Task: estimate the HSE06 result for Bi$_3$ScSe$_6$ (#11).
Answer: theoretical band gap 1.17 eV

Q: What does HSE06 give for Hf2Ti4In2C (I4/mmm)?
A: The density of states within about 0.2 eV of the Fermi level is 0.554 states/eV per atom.